Simulation summary

Br6 Ca1 Re1 (R-3) was studied in r2SCAN+rVV10, where its energy above hull equals 38 meV/atom, its cohesive energy equals 3.46 eV/atom, its density equals 5.04 g/cm³ and its formation energy with spin-orbit coupling equals -1.059 eV/atom.
Within r2SCAN+rVV10, C7H14CuN4S2 (P21) is found to have an energy above hull of 183 meV/atom, a cohesive energy of 4.24 eV/atom and a density of 1.71 g/cm³.